First-principles data

HSE06 predicts that N on O's site next to Y on Hf's site in HfSiO4 (I41/amd) (remark: the host may rearrange around N_O–Y_Hf(+1)) has a total magnetic moment in charge state +1 of 1 μB.

HSE06 predicts that the complex formed by a vacant O site and Nb substituting for Hf in monoclinic hafnia (P21/c, No. 14) (remark: another spin is within 0.1 eV) has a total magnetic moment in charge state -3 of 2 μB.